Crystal, Space group, Functional, Energy above hull [meV/atom], Cohesive energy [eV/atom], States at Fermi level [per eV per atom], Unenhanced Sommerfeld coefficient [mJ/(mol K²)], Density [g/cm³]
Sc3P2S, Immm, DFT-r2SCAN, 0.0, 5.53, 0.27, 3.78, 3.44